Calculated properties

[HSE06] Zn2Ge3O8 (space group No. 212): theoretical min. direct gap = 4.64 eV, crystallographic density Dx = 5.68 g/cc, ΔE vs. competing phases = 7 meV atom⁻¹ [measured: density 5.72 g/cm³ (ordered spinel, X-ray density)]
[HSE06] Ac6TcO12 (space group No. 148): theoretical min. direct gap = 1.62 eV
[HSE06] KMnSn2Cl8 (space group P-1): theoretical min. direct gap = 1.62 eV, theoretical band gap in the presence of spin-orbit coupling = 1.50 eV
[HSE06] C16H12Ca3N2O16 (space group P-1): theoretical min. direct gap = 4.31 eV, theoretical band gap in the presence of spin-orbit coupling = 4.28 eV
[HSE06] AgHgSe (space group No. 12): theoretical min. direct gap = 1.69 eV, theoretical band gap in the presence of spin-orbit coupling = 1.13 eV, theoretical direct band gap with SOC = 1.66 eV
[r2SCAN+rVV10] Rb3AcNp2S6 (space group No. 12): theoretical min. direct gap = 1.01 eV
[HSE06] K3Np2VSe6 (space group No. 12): theoretical min. direct gap = 1.78 eV
[r2SCAN+rVV10] Rb2HgIn2I6 (space group P-1): theoretical min. direct gap = 2.03 eV, theoretical band gap in the presence of spin-orbit coupling = 1.97 eV
[PBEsol] magnesite (magnesium carbonate): theoretical min. direct gap = 5.63 eV
[B3LYP] K3Nb2AsSe11 (space group No. 9), based on the r²SCAN-rVV10 crystal structure: theoretical min. direct gap = 2.41 eV
[r²SCAN] LaCoN3 (space group No. 12): theoretical min. direct gap = 0.70 eV
[HSE06] YSb3Te6 (space group No. 166): theoretical min. direct gap = 1.12 eV, theoretical band gap in the presence of spin-orbit coupling = 0.83 eV